r²SCAN run on PuPdPb [P63/mmc, #194] finished: energy above hull = 3 meV/atom, cohesive energy = 3.96 eV/atom, states at Fermi level = 0.64 per eV per atom, unenhanced Sommerfeld coefficient = 4.56 mJ/(mol K²), density = 13.72 g/cm³, formation energy with spin-orbit coupling = -0.555 eV/atom
r²SCAN run on V12Ge3Si [Pmmm, #47] finished: energy above hull = 0.0 meV/atom, cohesive energy = 4.94 eV/atom, states at Fermi level = 1.20 per eV per atom, unenhanced Sommerfeld coefficient = 45.1 mJ/(mol K²), density = 6.77 g/cm³
r²SCAN run on Sc4MgZn5 [P4/mmm, #123] finished: energy above hull = 31 meV/atom, cohesive energy = 2.86 eV/atom, states at Fermi level = 0.65 per eV per atom, unenhanced Sommerfeld coefficient = 15.4 mJ/(mol K²), density = 4.83 g/cm³
r²SCAN run on AgGa5Bi [P4/mmm, #123] finished: energy above hull = 160 meV/atom, cohesive energy = 2.61 eV/atom, states at Fermi level = 0.34 per eV per atom, unenhanced Sommerfeld coefficient = 5.60 mJ/(mol K²), density = 7.61 g/cm³, formation energy with spin-orbit coupling = 0.158 eV/atom